First-principles data

DFT (r2SCAN) predicts that rhombohedral SrCu4As2 [R-3m, no. 166] has a Vzz(Sr) of -2.55 ×10²¹ V/m², an electric field gradient asymmetry η at the strontium nucleus of 0.00, a Sr NQCC (absolute value) of 18.8 MHz, a highest nuclear quadrupole resonance frequency of strontium of 3.13 MHz, a Vzz(As) of 0.10 ×10²¹ V/m² and an electric field gradient asymmetry η at the arsenic nucleus of 0.00.